Computed values

| Formula | Space group | System | Functional | Sb Mössbauer isomer shift with respect to InSb [mm/s] | Quadrupole coupling eQV_zz at the Sb site [mm/s] | Main component Vzz of the EFG tensor at Sb [×10²¹ V/m²] | Asymmetry parameter η of the Sb EFG tensor |
|---|---|---|---|---|---|---|---|
| CaAgSb (calcium silver antimonide) | #194 | recoil-free γ-ray resonance absorption by antimony-121 | r2SCAN+rVV10 | 1.81 | 5.45 | -12.4 | 0.00 |